First-principles data

We ran r2SCAN+U on tetragonal CoAlBO₄ [I4̄, No. 82] and found that its ρ is 3.74 g/cm3 and its decomposition energy (negative if stable) is 50 meV atom⁻¹.
When cubic LiCd₂Ge [Fm3̄m, No. 225] is calculated with r2SCAN meta-GGA, the ρ is 6.41 g/cm3, the decomposition energy (negative if stable) is 194 meV atom⁻¹, the cohesive energy is 1.89 eV per atom and the density of states at the Fermi level is 0.47 per eV per atom.
When monoclinic Sr₁₃Ni₈O₁₆(PO₄)₈ [C2/m, No. 12] is calculated with r2SCAN+U, the ρ is 4.46 g/cm3, the decomposition energy (negative if stable) is 55 meV atom⁻¹ and the density of states at the Fermi level is 0.21 per eV per atom.
When tetragonal Sr₃TiO₅ [P4/mmm, No. 123] is calculated with r2SCAN meta-GGA, the ρ is 4.94 g/cm3, the decomposition energy (negative if stable) is 16 meV atom⁻¹ and the cohesive energy is 5.94 eV per atom.
We ran DFT (PBE) on monoclinic PrCu₂O₄ [C2/c, No. 15] and found that its ρ is 6.48 g/cm3, its decomposition energy (negative if stable) is -50 meV atom⁻¹ and its density of states at the Fermi level is 0.12 per eV per atom.
When trigonal Mg₃NiCuSb₃ [P3m1, No. 156] is calculated with r2SCAN meta-GGA, the ρ is 5.59 g/cm3, the cohesive energy is 3.05 eV per atom and the density of states at the Fermi level is 0.416 per eV per atom.
We ran r2SCAN meta-GGA on β-lead(II) fluoride and found that its ρ is 7.84 g/cm3, its decomposition energy (negative if stable) is -196 meV atom⁻¹ and its cohesive energy is 4.08 eV per atom. In the lab, it shows a density of 7.79 g/cm³ (fluorite, single crystal, 300 K, X-ray density). In the lab, PbF2 (phase not stated) shows a cohesive energy of 244.2 kcal/mol.
We ran r2SCAN meta-GGA on cubic BeCo₂O₄ [Fd3̄m, No. 227] and found that its ρ is 5.62 g/cm3, its decomposition energy (negative if stable) is 11 meV atom⁻¹ and its cohesive energy is 5.30 eV per atom.
We ran r2SCAN+D4 on monoclinic gallium(III) chloride (GaCl₃) [C2/m, No. 12] and found that its ρ is 2.51 g/cm3 and its decomposition energy (negative if stable) is -154 meV atom⁻¹. Experimentally, GaCl3 (phase not stated) has a density of 2.47 g/cm³ (298 K).
We ran DFT (PBEsol) on rock-salt yttrium antimonide [Fm3̄m, No. 225] and found that its ρ is 6.110 g/cm3, its average nearest-neighbor distance ⟨dNN⟩ is 3.059 Å, its lattice parameter along the a axis is 6.118 Å and its average Y-site bond length (6 nearest neighbors) is 3.059 Å. Experimentally, YSb (Fm-3m) has a density of 5.97 g/cm³ (298 K) and a = 6.165 Å (NaCl type).
When Sn2OIF [Cmme] is calculated with r2SCAN+rVV10, the ρ is 6.09 g/cm3, the decomposition energy (negative if stable) is 39 meV atom⁻¹ and the cohesive energy is 3.87 eV per atom.
When tetragonal BaNdRu₂O₆ [P4/mmm, No. 123] is calculated with DFT (PBE), the ρ is 7.55 g/cm3, the decomposition energy (negative if stable) is 137 meV atom⁻¹ and the density of states at the Fermi level is 0.31 per eV per atom.
When tetragonal AcCuNb₂O₇ [P4/mmm, No. 123] is calculated with r2SCAN meta-GGA, the ρ is 5.42 g/cm3, the decomposition energy (negative if stable) is 48 meV atom⁻¹ and the cohesive energy is 6.45 eV per atom.
We ran r2SCAN+rVV10 on FeZrTe [F-43m] and found that its ρ is 8.29 g/cm3, its decomposition energy (negative if stable) is 246 meV atom⁻¹ and its cohesive energy is 4.94 eV per atom.
We ran r2SCAN+rVV10 on rhombohedral ScAlBr₆ [R3, No. 146] and found that its ρ is 4.02 g/cm3, its decomposition energy (negative if stable) is 10 meV atom⁻¹ and its cohesive energy is 3.70 eV per atom.
We ran r2SCAN+rVV10 on orthorhombic GdSAt [Pmmn, No. 59] and found that its ρ is 6.07 g/cm3 and its decomposition energy (negative if stable) is 24 meV atom⁻¹.